Simulation summary

crystal & space group & system & theory & remark & result & observed \\
\hline
monoclinic Zr$_{2}$Ti$_{2}$MoC$_{4}$ & Cm & -4.5% equibiaxial strain in (001), other strain components zero & DFT-r2SCAN & - & mean density of states in a window of roughly ±0.2 eV centred on E$_{F}$ 0.399 states/eV per atom; E(ε) − E(0) 94.36 meV per atom; average in-plane stress (tensile positive) -29.60 GPa & - \\
cubic NpVF$_{6}$ & Fm$\bar{3}$m & - & DFT-HSE06 & - & calculated band gap 1.03 eV & - \\
MnP-type NiSi & Pnma & under biaxial strain of -1% in the (100) plane & DFT-HSE06 & - & calculated band gap 0.00 eV & unstrained NiSi (Pnma): band gap 0 eV (metallic, no gap) \\
Cd4SSeTe2 & R-3m & at 1.5 GPa & DFT-r2SCAN & - & lowest zone-centre optic mode frequency (negative when imaginary) 37.15 cm^-1 & - \\
orthorhombic ScInO$_{3}$ & Pmn2$_{1}$ & - & DFT-PBEsol & - & max. Γ phonon freq. (computed cell) 621.7 cm^-1 & - \\
LiMg2InSe4 & Pmn21 & - & r²SCAN+rVV10 & - & cell volume per atom 26.0 Å^3/atom & - \\
monoclinic InGaB$_{4}$N$_{6}$ & Cm & - & DFT-r2SCAN & - & cell volume per atom 9.8 Å^3/atom & - \\
rhombohedral Na$_{3}$La$_{3}$SnS$_{8}$ & R$\bar{3}$m & - & r²SCAN+rVV10 & - & electric field gradient (EFG) V$_{zz}$ at sodium nuclei -0.31 ×10²¹ V/m²; asymmetry parameter η of the Na EFG tensor 0.29; magnitude of e²qQ/h at the Na site 0.773 MHz; highest pure quadrupole resonance frequency of sodium 0.392 MHz; electric field gradient (EFG) V$_{zz}$ at lanthanum nuclei 9.92 ×10²¹ V/m²; asymmetry parameter η of the La EFG tensor 0.13 & - \\
tetragonal NiZrGeAs & P4/nmm & 2 GPa & DFT-r2SCAN & - & cell volume per atom 15.9 Å^3/atom & - \\
monoclinic C$_{10}$H$_{13}$N$_{5}$OS & C2 & - & r²SCAN+rVV10 & - & conduction-band effective mass 7.50 m_e & - \\
rhombohedral Li$_{2}$SiTeO$_{6}$ & R3 & - & DFT-r2SCAN & - & cell volume per atom 9.8 Å^3/atom & - \\
calcium magnesium manganese hydride CaMg2MnH8 & P-3m1, No. 164 & - & DFT-r2SCAN & - & average atomic basin volume of calcium from Bader analysis 13.9 Å3; average atomic basin volume of magnesium from Bader analysis 5.5 Å3; average atomic basin volume of manganese from Bader analysis 11.3 Å3; average atomic basin volume of hydrogen from Bader analysis 9.1 Å3 & - \\
trigonal Hf$_{2}$Ta$_{2}$CN$_{3}$ & P3m1 & - & SevenNet-l3i5 (machine-learned potential) & - & cell volume per atom 11.5 Å^3/atom & - \\
Ba2BiInSe5 & Cmc21 & Sn on Bi's site & r²SCAN+rVV10 with HSE06 band edges & - & (+1/0) thermodynamic transition level above the valence band edge 0.95 eV; (+1/0) thermodynamic transition level below the conduction band edge 0.83 eV; (0/-1) thermodynamic transition level above the valence band edge 0.98 eV; (0/-1) thermodynamic transition level below the conduction band edge 0.80 eV & - \\
cubic Hf$_{3}$ZrO$_{8}$ & P$\bar{4}$3m & - & DFT-r2SCAN & doubtful & hole effective mass (harmonic mean over directions) 2.194 m_e & - \\
tetragonal NbAuAl$_{2}$ & P4/mmm & - & DFT-r2SCAN & - & formation energy from the elements -0.46 eV/atom & - \\